DFT results

Crystal & Space group & Theory & Remark & r2SCAN energy of H₂O fragments coadsorbed on neighboring sites [eV] \\
\hline
Ni₂TiSi(0001) & P6₃/mmc, no. 194 & r2SCAN meta-GGA & on the Ti side of (0001), O next to Ti, H to Ni & -2.60 \\
NiPtGe₂(111̄) & P2₁/m, no. 11 & r2SCAN meta-GGA & on (11−1), O next to Ge and Ni, H to Pt & -0.10 \\